Ta2CrB6 [P6/mmm]; r²SCAN; fractional change in magnetic moment per fractional change in volume: 1.61; bulk modulus: 268 GPa
Fe2CoInN [P4/mmm]; r²SCAN; Vzz(Fe): -5.37 ×10²¹ V/m²; asymmetry parameter of the electric field gradient at Fe: 0.78; Vzz(Co): 1.49 ×10²¹ V/m²; asymmetry parameter of the electric field gradient at Co: 0.00; Co quadrupolar coupling constant CQ (absolute value): 15.1 MHz; highest Co NQR frequency: 3.24 MHz
V2ZnSi3 [C2]; r²SCAN; ΔHf: -0.36 eV atom⁻¹
ZnSe/Si0.03125Ge0.96875 heterojunction on a (110) Ge substrate; HSE06 + spin-orbit coupling (remark: this method failed a lab check: barrier for electrons); CBO (Si0.03125Ge0.96875 − ZnSe): -0.039 eV
Sr2EuSbO6 [R-3]; r²SCAN; magnetic moment per atom: 0.60 μ_B/atom
chalcopyrite CuAlSe2, Va_{Se} center; HSE; (+2/0) thermodynamic transition level above the valence band edge: 0.52 eV; (+2/0) thermodynamic transition level below the conduction band edge: 1.76 eV; (0/-1) thermodynamic transition level above the valence band edge: 1.55 eV; (0/-1) thermodynamic transition level below the conduction band edge: 0.73 eV; (-1/-2) thermodynamic transition level above the valence band edge: 2.13 eV; (-1/-2) thermodynamic transition level below the conduction band edge: 0.15 eV
Ru2NbIn [P4/mmm]; r²SCAN; L*: 81; a* value: -2; color parameter b*: 3; chroma in the CIE L*a*b* colour space: 4
ThMn2Ge2 [I4/mmm]; r²SCAN (remark: metallic, and in good metals electrons carry most of the heat); B/G ratio: 1.53; longitudinal sound velocity: 4.62 km/s; sound velocity vT (shear mode): 2.73 km/s; Debye velocity: 3.02 km/s; characteristic Debye temperature Θ: 338 K; amorphous limit of the lattice thermal conductivity: 0.79 W/(m·K)
Si/Ge heterojunction on a (110) Ge substrate; HSE06 + spin-orbit coupling; CBO (Ge − Si): 0.447 eV; VBO (Si − Ge): -0.576 eV; calculated bandgap of Si: 0.845 eV; calculated bandgap of Ge: 0.716 eV; vs experiment: the interface of Si with Ge: conduction band offset 0.23 eV (in size, 298 K, n-Ge on p-Si heterojunction, capacitance-voltage), valence band offset 0.21 eV (in size, 298 K, n-Ge on p-Si heterojunction, capacitance-voltage)
Ta6MnRu5 [Immm]; r²SCAN; fractional change in magnetic moment per fractional change in volume: 3.55; bulk modulus: 253 GPa
Ni7GeP2 [I4/mmm]; r²SCAN; ħω_p: 4.14 eV; rms band velocity at the Fermi level: 3.77 ×10⁵ m/s; interconnect figure of merit ρλ: 12.1 ×10⁻¹⁶ Ω m²; smallest intraband plasma frequency: 2.90 eV; maximum plasma frequency: 4.63 eV; ρλ along the most favorable axis: 9.53 ×10⁻¹⁶ Ω m²
Sr4Pd3Pt [Pmm2]; r²SCAN; L*: 71; a* value: 2; color parameter b*: -1; chroma in the CIE L*a*b* colour space: 2
K2TiF6 [Fm-3m]; r²SCAN; average electron effective mass: 23.00 mₑ
Tl4P2O7 [C2/c]; r²SCAN; average volume per atom: 19.3 Å³ per atom
GaB2NAs2 [P3m1]; r²SCAN; ΔHf: -0.26 eV atom⁻¹
Ga3AlAs2Sb2 [P3m1]; LDA; average volume per atom: 25.0 Å³ per atom
SnGe [Cm]; r²SCAN; average volume per atom: 28.7 Å³ per atom
hexagonal V2N, (0001)-oriented surface, outermost layer N, subsurface 3 V; r²SCAN; work function Φ: 5.18 eV
BiMnSe3 [P2_1/m], temp. 300 K; r2SCAN+rVV10; 50% quantile of the κL-weighted phonon frequency distribution for a 100 nm grain size: 36 cm-1; 90% quantile of the κL-weighted phonon frequency distribution for a 100 nm grain size: 103 cm-1
ZrNbSi2Bi2 [P4mm], [001] axis strained uniaxially by -2.4%; PBEsol+DMFT; largest paramagnetic-state d-shell local moment at long times: 0.081 Bohr magnetons; instantaneous d-shell moment (maximum over sites): 1.739 Bohr magnetons; quasiparticle mass renormalization: 1.041
CrFeNi2B4 [Pmm2]; r²SCAN; maximum local magnetic moment: 1.96 Bohr magnetons; μ0M: 0.00 T; spin polarization ratio at the Fermi energy (absolute value): 0.00 %; ferromagnetic stabilization energy relative to the lowest competing magnetic order: -43 meV per magnetic atom
NaCeSnCl6 [P-31c]; r2SCAN+U; magnitude of the spin contribution to the cerium magnetic moment in the presence of SOC: 0.98 Bohr magnetons; total spin mag. moment incl. SO coupling: 0.99 μB per formula unit
Fr5Rb3H8 [R-3m]; r2SCAN+rVV10; ⟨V_Bader⟩(Fr): 46.0 Å^3; ⟨V_Bader⟩(Rb): 32.4 Å^3; ⟨V_Bader⟩(H): 19.9 Å^3
Co2AuSi4 [R-3m]; r²SCAN; elastic constant C11: 249 GPa; elastic constant C12: 139 GPa; elastic constant C13: 77.1 GPa; elastic constant C33: 384 GPa; elastic constant C44: 25.5 GPa; elastic constant C14: -1.8 GPa
BaIn2Te4 [Cccm]; r2SCAN+rVV10 (remark: without LO-TO splitting); top zone-centre optical mode: 196 cm-1
Sc2Ni3Si [P6_3/mmc], (10-10)-oriented surface, outermost layer Sc2Ni, subsurface 2 Ni; r²SCAN; surface energy per unit area: 1.99 J m-2
C16H16 [P21/c]; r2SCAN+rVV10; average electron effective mass: 2.00 mₑ
NiTi3Sn2(PO4)6 [R3]; r2SCAN+U; c-axis hole mass mh,c: 8.6 mₑ
CsRb2SiF7 [P4/mbm], (110) surface, ending in half a plane of Cs2F2 over Rb; r²SCAN; mean tensile surface stress (τ11 + τ22)/2: 0.2 N/m
CsCo3O6 [C2/m]; r²SCAN; average volume per atom: 14.3 Å³ per atom
Mg5Ag [P-62m]; r²SCAN (remark: metallic, and in good metals electrons carry most of the heat); B/G ratio: 1.50; longitudinal sound velocity: 5.40 km/s; sound velocity vT (shear mode): 3.21 km/s; Debye velocity: 3.55 km/s; characteristic Debye temperature Θ: 386 K; amorphous limit of the lattice thermal conductivity: 0.87 W/(m·K)
Hf8NiPd [P4/mmm], [110] axis strained uniaxially by +2%; optB88-vdW; density of states N(E) averaged over approximately EF ± 0.2 eV: 1.046 states/eV per atom